Simulation summary

| Compound | Space group | Case | Functional | Remark | Theoretical band gap [eV] |
|---|---|---|---|---|---|
| NaSrGaF6 | P312 | - | HSE06 | - | 8.5 |
| Rb3SeS2 | Immm | - | HSE06 | - | 2.3 |
| BaBe2AsP | I4mm | - | HSE06 | - | 0.7 |
| SrMg2Ag | Cmcm | - | LAK | - | 0.0 |
| HgMg4Se2Te3 | R3m | +1.6% uniaxial strain along [11-20], other dimensions held | GW (G0W0 from r²SCAN) | - | 1.8 |
| ScHfAu2 | I4/mmm | in the ScHfIr2 lattice | HISS+SOC | - | 0.0 |
| NH4Al(BH4)4 | Fddd | - | HSE06 | - | 8.0 |
| Sm2Si2O7 | P-1 | - | HSE06 | 4f levels left out | 6.9 |
| CsThTe2Br | P2_1/m | - | HSE06 | - | 2.2 |
| Tl2CeSe2Cl2 | I4/mmm | - | HSE06 | - | 1.2 |
| MgAg2SiS4 | I-42m | - | HSE06 | - | 2.7 |
| Cs3KMg2Cl8 | P-3m1 | - | HSE06 | - | 6.4 |
| In3BN2P2 | P3m1 | - | TM | - | 0.0 |
| Gd2PuO6 | P-3m1 | - | HSE06 | - | 1.6 |
| AsPS3 | Ima2 | - | r²SCAN+rVV10 | - | 1.8 |
| K2YF6 | P-62m | - | HSE06 | - | 0.0 |